We ran r2SCAN on AgZn2GaSe4 in Pm and found that its Ag-4d N(EF) per eV per Ag atom is 0.006, its Zn-3d N(EF) per eV per Zn atom is 0.00, its Ga-4s N(EF) per eV per Ga atom is 0.00, its Ga-4p N(EF) per eV per Ga atom is 0.00 and its Se-4p N(EF) per eV per Se atom is 0.006. We ran r2SCAN on V3RhC in C2/m and found that its V-3d N(EF) per eV per V atom is 1.10, its Rh-4d N(EF) per eV per Rh atom is 0.54 and its C-2p N(EF) per eV per C atom is 0.053.